{"formula": "Sc₆Si₂AsSe₃", "sg": "C2/m", "xc": "r2SCAN", "bare conduction-electron plasma energy Ep [eV]": 3.29, "minimum unscreened plasma energy over polarizations [eV]": 3.09, "lowest bulk plasmon energy [eV]": 17.58, "solar absorptance αs (opaque) [%]": 59, "visible light transmission (VLT) through a 10 nm film [%]": 38, "hyperbolic spectral bandwidth Δ(ħω) [eV]": 0.00}
{"formula": "TlTaF6", "sg": "R-3", "xc": "PBEsol", "remark": "without LO-TO splitting", "highest Γ-point phonon frequency [cm⁻¹]": 678}
{"formula": "amorphous Ge55Si45 oxide", "xc": "r²SCAN+rVV10", "remark": "a learned potential made the glass; the cells have voids", "mass density ρm [g/cm3]": 2.96}
{"formula": "Ba₃CO₃Cl₄", "sg": "Pnma", "xc": "r2SCAN", "E_above_hull [meV/atom]": 0.0, "atomization energy per atom [eV per atom]": 5.23, "crystallographic density Dx [g/cm3]": 4.07}
{"formula": "AlZn₃Zr₃", "sg": "Imm2", "xc": "r2SCAN", "Zr 4d contribution to N(EF) in states per eV per Zr atom": 1.25, "Zn 3d contribution to N(EF) in states per eV per Zn atom": 0.023, "Al 3p contribution to N(EF) in states per eV per Al atom": 0.17}
{"formula": "junction between AgTa₀.₂₅Nb₀.₇₅O₃ and KTa₀.₅Nb₀.₅O₃ grown on KTa₀.₅Nb₀.₅O₃(001)", "xc": "a dielectric-dependent hybrid with spin–orbit coupling", "valence band step from KTa₀.₅Nb₀.₅O₃ to AgTa₀.₂₅Nb₀.₇₅O₃ [eV]": 0.683, "calculated bandgap of AgTa₀.₂₅Nb₀.₇₅O₃ [eV]": 2.385, "calculated bandgap of KTa₀.₅Nb₀.₅O₃ [eV]": 3.288}
{"formula": "C8H4ClNO2Te", "sg": "P21/c", "xc": "r²SCAN+rVV10", "ΔEf [eV per atom]": -0.1}
{"formula": "U2PuO6", "sg": "Immm", "xc": "r²SCAN+U", "magnitude of ms(U) with SOC [μ_B]": 1.52, "magnitude of ms(Pu) with SOC [μ_B]": 3.58}
{"formula": "Ni2AuIn", "sg": "Pm-3m", "xc": "PET-OMat-S (machine-learned potential)", "ΔEf [eV per atom]": -0.1}
{"formula": "Ge₄₄Te₃₆As₂₀ glass", "xc": "r²SCAN+rVV10", "remark": "a learned potential made the glass; this method failed its lab check; its conductivities tend to be low", "κAF(100 K) [W/m-K]": 0.156, "κAF(150 K) [W/m-K]": 0.165, "κAF(200 K) [W/m-K]": 0.169, "κAF(250 K) [W/m-K]": 0.170, "κAF(400 K) [W/m-K]": 0.172, "κAF(500 K) [W/m-K]": 0.173}
{"formula": "CsK2BAs2", "sg": "C2/c", "xc": "r²SCAN+rVV10", "me* [m0]": 0.49}
{"formula": "CaIrO3-type magnesium metagermanate", "case": "point defect Mgᵢ, Δμ at the growth limit of lowest defect ΔHf", "xc": "r²SCAN with HSE06 band edges", "charge-state +2 formation energy (EF at the VB maximum) [eV]": -0.38, "charge-state 0 formation energy (EF at the VB maximum) [eV]": 7.30}
{"formula": "C₉H₁₀N₄O₂S", "sg": "P-1", "xc": "r²SCAN+rVV10", "E_above_hull [meV/atom]": 201, "atomization energy per atom [eV per atom]": 4.84, "crystallographic density Dx [g/cm3]": 1.61}
{"formula": "InP(100) covered by HfRh", "xc": "r²SCAN with HSE06 band edges", "remark": "this method failed its lab check", "Schottky barrier to the conduction band [eV]": 0.29, "Schottky barrier to the valence band [eV]": 1.05}
{"formula": "K5V3F14", "sg": "Cccm", "xc": "r²SCAN+U", "11 component of the elastic stiffness tensor in Voigt notation [GPa]": 51.8, "12 component of the elastic stiffness tensor in Voigt notation [GPa]": 20.8, "13 component of the elastic stiffness tensor in Voigt notation [GPa]": 26.2, "22 component of the elastic stiffness tensor in Voigt notation [GPa]": 51.9, "23 component of the elastic stiffness tensor in Voigt notation [GPa]": 26.7, "33 component of the elastic stiffness tensor in Voigt notation [GPa]": 67.1}
{"formula": "Sn₂PtPd₃La₂", "sg": "P3m1", "xc": "r2SCAN", "remark": "metallic, and in good metals electrons carry most of the heat", "Pugh's ratio B/G": 2.69, "compressional wave velocity [km/s]": 3.78, "transverse sound velocity [km/s]": 1.88, "mean sound velocity vm [km/s]": 2.11, "Debye temperature [K]": 224, "minimum lattice thermal conductivity κ_min [W/m-K]": 0.53}
{"formula": "HfHgLi₂F₈", "sg": "I-4", "xc": "r2SCAN", "E_above_hull [meV/atom]": 0.0, "atomization energy per atom [eV per atom]": 4.61, "crystallographic density Dx [g/cm3]": 6.49, "spin-orbit-corrected formation energy per atom [eV per atom]": -3.184}
{"formula": "CrCu2Pd", "sg": "P4/mmm", "xc": "r2SCAN", "frequency of the lowest Γ-point optical mode (negative values denote imaginary frequencies) [cm⁻¹]": 148.8}
{"formula": "Zr₅C₄N", "sg": "R-3m", "xc": "r2SCAN", "root mean square atomic displacement (Zr, ∥ c, 298 K) [Å]": 0.049, "root mean square atomic displacement (Zr, ⊥ c, 298 K) [Å]": 0.050, "root mean square atomic displacement (C, ∥ c, 298 K) [Å]": 0.060, "root mean square atomic displacement (C, ⊥ c, 298 K) [Å]": 0.059, "root mean square atomic displacement (N, ∥ c, 298 K) [Å]": 0.062, "root mean square atomic displacement (N, ⊥ c, 298 K) [Å]": 0.065}
{"formula": "PbSnSSe", "sg": "Pmmn", "xc": "PBEsol", "ΔEf [eV per atom]": -0.5}
{"formula": "AuAgSr₂O₄", "sg": "C2/m", "case": "electron transport", "xc": "HSE06 with spin–orbit coupling", "Seebeck coefficient α for a doping density of 1e+18/cm³ at 600 K [μV/K]": -693, "Seebeck coefficient α for a doping density of 1e+19/cm³ at 600 K [μV/K]": -494, "Seebeck coefficient α for a doping density of 1e+20/cm³ at 600 K [μV/K]": -298, "Seebeck coefficient α for a doping density of 1e+21/cm³ at 600 K [μV/K]": -119}
{"formula": "Heusler SnNi₂Lu", "xc": "PBEsol", "electronic DOS in a window of about ±0.2 eV centered on the Fermi energy [states/eV per atom]": 0.642, "average vF [10⁵ m/s]": 3.962, "Hill-averaged shear modulus GH [GPa]": 47.67, "VRH Young's modulus [GPa]": 127.9, "single-crystal elastic constant C11 [GPa]": 186.8, "single-crystal elastic constant C12 [GPa]": 108.8}
{"formula": "orthorhombic SrSn(001)/tetragonal Bi₂O₂Se(101) stack, coincidence cell 2", "xc": "r²SCAN+rVV10 with HSE06 band edges", "remark": "this method failed a lab check: a barrier's change between two metals on one substrate", "Schottky barrier to the conduction band [eV]": -0.770, "Schottky barrier to the valence band [eV]": 1.72}
{"formula": "amorphous ZrO₂ with a crystalline Al metal gate", "xc": "r2SCAN", "remark": "a learned potential made the glass; this method failed its lab check", "effective work function of the metal on the dielectric [eV]": 3.647}